Simulation summary

When TaMo3 (P4/mmm) is calculated with PET-OMAD-S (machine-learned potential), the volume of the unit cell is 63.32 Å³ and the number of formula units Z is 1.
We ran r²SCAN+D4 on Cs3Cu2I5 (cesium copper iodide) (Pnma) and found that its volume of the unit cell (40 atoms) is 1702 Å³ and its volume per atom is 42.54 Å³.